Simulation summary

tungsten (110)/Co2Si-structured dinickel silicide (101) stack
functional: r2SCAN+rVV10
W_sep: 4.92 J/m^2
work of adhesion (capped at twice the metal surface energy): 4.92 J/m^2
contact angle (CA): 75 degrees
film–substrate separation: 2.01 angstrom

R3c BiFeO3(11-20) on F-43m GaN(110)
functional: r2SCAN+rVV10
W_sep: 2.44 J/m^2
shortest nearest-neighbor distance across the interface: 1.87 angstrom
interface dipole Δ: -0.03 eV

P42/mnm SnO2(100) on P42/ncm AuI(001)
functional: r2SCAN+rVV10
W_sep: 0.208 J/m^2
shortest nearest-neighbor distance across the interface: 3.01 angstrom
interface dipole Δ: 0.661 eV

Fm-3m TiN(100) on Fm-3m ZrB12(110)
functional: r2SCAN+rVV10
W_sep: 2.37 J/m^2
shortest nearest-neighbor distance across the interface: 1.62 angstrom
contact potential difference: -1.41 eV

fcc copper (111) with a rhombohedral PtTe (0001) overlayer, lattice match 2
functional: r2SCAN+rVV10
W_sep: 1.44 J/m^2
shortest nearest-neighbor distance across the interface: 2.51 angstrom
contact potential difference: -0.269 eV

Pmmn Ag3Sn(001) on P42/mnm RuO2(110)
functional: r2SCAN+rVV10
W_sep: 1.53 J/m^2
shortest nearest-neighbor distance across the interface: 2.15 angstrom
contact potential difference: -1.09 eV

hexagonal manganese telluride (0001) with an indium monoselenide (0001) (P6̄m2) overlayer
functional: r2SCAN+rVV10
W_sep: 0.182 J/m^2
shortest nearest-neighbor distance across the interface: 3.99 angstrom
interface dipole Δ: 0.115 eV

orthorhombic ruthenium diarsenide (010) with a cubic hafnium oxide (111) overlayer
functional: r2SCAN+rVV10
W_sep: 0.75 J/m^2
shortest nearest-neighbor distance across the interface: 2.25 angstrom
interface dipole Δ: 0.04 eV

Im-3m Ta(100) on R-3m AgScO2(01-12)
functional: r2SCAN+rVV10
remark: this method failed a lab check: work of separation
W_sep: 2.89 J/m^2

tetragonal zinc silicon arsenide (100) with a tetragonal zinc tin phosphide (100) overlayer, lattice match 3
functional: r2SCAN+rVV10
W_sep: 2.32 J/m^2
distance between the closest film and substrate atoms: 2.26 angstrom

hexagonal zinc oxide (0001)A with a rhombohedral MgPSe₃ (0001) overlayer
functional: r2SCAN+rVV10
W_sep: 1.20 J/m^2
shortest nearest-neighbor distance across the interface: 1.62 angstrom
interface dipole Δ: 0.524 eV

tetragonal barium titanate (100) with a trigonal BaMg₂Sb₂ (0001) overlayer, lattice match 2
functional: r2SCAN+rVV10
W_sep: 1.33 J/m^2
shortest nearest-neighbor distance across the interface: 2.04 angstrom
interface dipole Δ: -0.197 eV

orthorhombic Sr₂Sn (100) with a trigonal GST (0001) overlayer
functional: r2SCAN+rVV10
W_sep: 0.72 J/m^2
shortest nearest-neighbor distance across the interface: 3.20 angstrom

hexagonal manganese telluride (0001) with a rhombohedral RbTbSe₂ (0001) overlayer, lattice match 2
functional: r2SCAN+rVV10
W_sep: 0.312 J/m^2
shortest nearest-neighbor distance across the interface: 3.90 angstrom
interface dipole Δ: -3.06 eV

orthorhombic V₂B₃ (010) with a bcc tungsten (110) overlayer
functional: r2SCAN+rVV10
W_sep: 5.24 J/m^2
shortest nearest-neighbor distance across the interface: 2.49 angstrom
contact potential difference: 0.907 eV

Ga(010) on HfO2(101) (tetragonal zirconia structure)
functional: r2SCAN+rVV10
remark: this method failed a lab check: a work of adhesion's change between two substrates
W_sep: 0.730 J/m^2
work of adhesion (capped at twice the metal surface energy): 0.733 J/m^2
contact angle (CA): 116 degrees